Simulation summary

According to r2SCAN, Zr3Pd4P3 (zirconium palladium phosphide) (Pnma) has a volume of the unit cell (Z = 4) of 632.4 Å³.
At the WC level, Nb3Zn intermetallic (Pm-3m) shows a volume of the unit cell (4 atoms) of 66.91 Å³.
According to WC, As2Ba3H3Mg3Sb (R3) has a volume of the unit cell (hexagonal axes) of 824.2 Å³, a number of formula units Z of 3 and a volume per atom of 22.89 Å³.
At the MACE-MPA-0 (machine-learned potential) level, AuPd2Sn intermetallic (P-6m2) shows a volume of the unit cell of 74.03 Å³ and a number of formula units Z of 1.
At the r2SCAN level, KF (P63/mmc) shows a volume of the unit cell (Z = 2) of 74.72 Å³.
According to r2SCAN, Hf5Al (P-62m) has a volume of the unit cell of 126.3 Å³, a number of formula units Z of 1 and a volume per atom of 21.05 Å³.
At the r2SCAN level, hexagonal potassium antimonide shows a volume of the unit cell (8 atoms) of 344.4 Å³.
At the LDA level, GaAlP2 (P-4m2) shows a volume of the unit cell (4 atoms) of 79.27 Å³ and a volume per atom of 19.82 Å³.
At the vdW-DF-C09 level, HgZn2O3 (R3) shows a volume of the unit cell (hexagonal axes) of 484.8 Å³ and a number of atoms in the cell of 36.
According to BLYP, copper aluminum ditelluride (P3m1) has a volume of the unit cell of 123.7 Å³, a number of atoms in the cell of 4 and a volume per atom of 30.92 Å³.
At the MS0 level, TaNbN2 (tantalum niobium nitride) (P-6) shows a volume of the unit cell of 136.0 Å³, a number of formula units Z of 3 and a volume per atom of 11.33 Å³.
According to rev-vdW-DF2, Ti2NbTe6 (P-31m) has a volume of the unit cell (Z = 1) of 237.9 Å³.
At the PBEsol level, Al5PAs4 (R3m) shows a volume of the unit cell (hexagonal axes) of 672.4 Å³ and a number of formula units Z of 3.
According to r2SCAN+rVV10, SrAcAlS4 (strontium actinium aluminum sulfide) (P2_1/m) has a volume of the unit cell (Z = 2) of 352.0 Å³ and a volume per atom of 25.14 Å³.
At the PBE+U level, CaCo3VO8 (R-3m) shows a volume of the unit cell (hexagonal axes) of 459.4 Å³ and a number of formula units Z of 3.
According to r2SCAN, NbCoSi (niobium cobalt silicide) (Pnma) has a volume of the unit cell of 158.2 Å³, a number of formula units Z of 4 and a volume per atom of 13.18 Å³.